formula; space group; system; functional; remark; result
AgMgVO4; Pnma; N on O's site, site 8d at 0.11 0.55 0.68, in equilibrium with the phases into which the crystal would decompose; r2SCAN with HSE06 band edges; -; defect formation energy of the -1 charge state for E_F at the valence band edge 6.23 eV
orthorhombic Pd5Ga2Ge; Pbam, #55; -; r2SCAN meta-GGA; -; "ε_2 at 0.5 eV excluding the intraband (Drude) term 95; ε_2 at 0.75 eV excluding the intraband (Drude) term 62; ε_2 at 1 eV excluding the intraband (Drude) term 38; ε_2 at 1.25 eV excluding the intraband (Drude) term 20; ε_2 at 1.5 eV excluding the intraband (Drude) term 14; ε_2 at 2 eV excluding the intraband (Drude) term 17"
(10-11) hexagonal Zr5GaSn3 surface; P6_3/mcm, #193; outermost layer a half-occupied layer of Zr2Ga, subsurface Sn; r2SCAN meta-GGA; -; mean in-plane tensile surface stress 1.8 N/m
hexagonal La3N2Cl; P6_3/mmc, #194; -; r2SCAN meta-GGA; -; density of states at the Fermi energy 0.41 per eV per atom
PbZrO4; I41/a; (114) surface; r2SCAN meta-GGA; -; specific surface energy 1.23 J m-2
PbInBr3; P21/m; -; r2SCAN+rVV10; -; "m_e* along b 0.31 m_0; m_e* at 9° from a 0.80 m_0; m_e* (9° from c*) 4.1 m_0"
orthorhombic Cs3OsO5; Cmcm, #63; -; r2SCAN meta-GGA; -; "E_hull 0.0 meV per atom; cohesion energy 4.29 eV/atom; mass density 5.73 g cm⁻³; energy of formation including the spin-orbit interaction -1.589 eV/atom"
tetragonal Ti2CrAu; P4/mmm, #123; -; r2SCAN meta-GGA; -; "magnetisation μ_0M 0.019 T; spin polarisation P(E_F) -40 %"
hexagonal Ca3PtIn3Si2; P-62m, #189; -; r2SCAN meta-GGA; -; calculated E_gap 0.00 eV
tetragonal YRu4Si2; P4_2/mnm, #136; -; r2SCAN meta-GGA; -; "shear modulus 69.3 GPa; modulus of elasticity 188 GPa; transverse contraction ratio 0.36; mass density 8.51 g cm⁻³; hydrostatic bulk modulus 217 GPa; universal anisotropy 1.9"
CuGa5O8; F-43m; interstitial Mg; r2SCAN meta-GGA; with one Ga atom pushed out of its site, with the framework broken; Mg binding energy (one added atom) -0.25 eV
La7Ni3; P63mc; -; r2SCAN meta-GGA; -; "La-5d N(E_F) per eV per La atom 0.98; La-4f N(E_F) per eV per La atom 0.096; Ni-3d N(E_F) per eV per Ni atom 0.25"
triclinic NiHf11O24; P1, #1; -; r2SCAN meta-GGA; -; "mass density 9.76 g cm⁻³; energy above the convex hull of competing phases 44 meV per atom; cohesion energy 7.48 eV/atom"
Cs2Al2Sb2O7; P-3m1; -; r2SCAN meta-GGA; -; "main component V_zz of the EFG tensor at Cs 4.06 ×10²¹ V/m²; EFG asymmetry parameter η at the Cs site 0.00; Cs quadrupolar coupling constant C_Q (absolute value) 0.337 MHz; highest NQR transition frequency for Cs 0.072 MHz; main component V_zz of the EFG tensor at Al -0.94 ×10²¹ V/m²; EFG asymmetry parameter η at the Al site 0.00"
orthorhombic Tm3B5O12; Pmna, #53; C replacing O (CO), on the 4g position, fractional coordinates 0.25, 0.34, 0.25; r2SCAN with HSE06 band edges; "further charges may be stable; 4f levels left out"; "(-1/-2) CTL above the VBM 4.52 eV; (-1/-2) CTL below the CBM 2.65 eV"
monoclinic SrZnB2O5; C2, #5; -; r2SCAN meta-GGA; -; C46 6.4 GPa
monoclinic GdSbI6; C2, #5; -; HSE06 hybrid DFT; -; calculated E_gap 2.99 eV
4H-SiC; P6_3mc, #186; vacancy-assisted diffusion of substitutional N on Si sites, q=+1; r2SCAN meta-GGA; "In r2SCAN a form with the empty site further from the guest, or the host further rearranged, lies up to 0.9 eV below the lowest compact form; In r2SCAN the search met a form with two or more host atoms on other elements' sites, 7.3 eV under the path's top; The program warned of excitonic_instability at the lowest form or on the highest hop, so an electronic state may not be the lowest; At the highest saddle the closed shell isn't the lowest electronic state"; "migration energy for two-dimensional diffusion in the (0 0 1) plane 6.52 eV; energy of the highest saddle point for an impurity jump 6.22 eV; migration barrier ΔE_m in all three dimensions (upper limit) 7.10 eV"
MgCd3Te4; Amm2; Te on Cd's site, site 2a at 0 0 0.5, in the growth that favours it most; r2SCAN+rVV10 with HSE06 band edges; -; "defect formation energy of the +2 charge state for E_F at the valence band edge 0.83 eV; defect formation energy of the +1 charge state for E_F at the valence band edge 1.07 eV; defect formation energy of the 0 charge state for E_F at the valence band edge 1.63 eV; defect formation energy of the -1 charge state for E_F at the valence band edge 3.01 eV; defect formation energy of the -2 charge state for E_F at the valence band edge 4.54 eV"
Hg4GeS6; Cc; -; r2SCAN+rVV10; -; "average QTAIM atomic volume of Hg 23.3 Å³; average QTAIM atomic volume of Ge 12.0 Å³; average QTAIM atomic volume of S 25.8 Å³"
Ga3PO7 (11-20)/Si (111) interface; -; -; r2SCAN+rVV10; -; shortest film–substrate distance 1.62 Å
CsHBrCl; Ima2; -; r2SCAN+rVV10; -; "root-mean-square displacement of Cs along one axis at 0 K 0.055 Å; root-mean-square displacement of H along one axis at 0 K 0.154 Å; root-mean-square displacement of Br along one axis at 0 K 0.063 Å; root-mean-square displacement of Cl along one axis at 0 K 0.077 Å"
BaCrF5; P212121; at 300 K; r2SCAN+U; -; "lattice thermal conductivity along the a axis 1.3 W/(m·K); lattice contribution to the b-axis thermal conductivity 1.3 W/(m·K); c-axis phonon thermal conductivity k_ph 1.4 W/(m·K)"
zincblende InP; F-43m, #216; Sn–Sn defect pair (SnIn–SnIn); HSE06 hybrid DFT; -; "binding energy of the complex for Fermi energy at the valence band edge (positive if bound) -0.29 eV; binding energy of the complex for Fermi energy at mid-gap (positive if bound) -0.29 eV; binding energy of the complex for Fermi energy at the conduction band edge (positive if bound) -0.29 eV; binding energy of the complex for neutral pair from neutral constituents (positive if bound) -0.29 eV"
Pb3GeO8; R-3; -; MACE-MPA-0 (machine-learned potential); -; K_0 153 GPa
monoclinic Li3PSe3S; Cm, #8; -; HSE06 hybrid DFT; -; cell volume per atom 22.1 Å³ per atom
rhombohedral Ba3Y4O9; R32, #155; n-type carriers; r2SCAN + spin-orbit coupling; -; "Seebeck coefficient (1e+18 cm⁻³ doping, 300 K) -523 uV/K; Seebeck coefficient (1e+19 cm⁻³ doping, 300 K) -334 uV/K; Seebeck coefficient (1e+20 cm⁻³ doping, 300 K) -193 uV/K; Seebeck coefficient (1e+21 cm⁻³ doping, 300 K) -104 uV/K"
BaCaZnP2; Cmc21; at 300 K; r2SCAN+rVV10; -; "50% thermal conductivity accumulation frequency at 100 nm grain size 57 cm^-1; 90% thermal conductivity accumulation frequency at 100 nm grain size 181 cm^-1"
orthorhombic La2PdCu3; Imm2, #44; -; r2SCAN meta-GGA; -; formation enthalpy -0.38 eV/atom
Sr2Zn4In3Sn; P-4m2; -; r2SCAN meta-GGA; -; "mean atoms-in-molecules (AIM) charge on Sr 1.39 e; mean atoms-in-molecules (AIM) charge on Zn -0.30 e; mean atoms-in-molecules (AIM) charge on In -0.38 e; mean atoms-in-molecules (AIM) charge on Sn -0.44 e"
Mg0.625Cu0.375WO4; P2/c, #13; random substitutional alloy; HSE06 hybrid DFT; -; calculated E_gap 3.27 eV
WSi2 (001)/MoSi2 (001) interface, lattice match 3; -; -; r2SCAN+rVV10; -; "work of separation 3.21 J m-2; shortest film–substrate distance 2.20 Å; interfacial contact potential 0.0112 eV"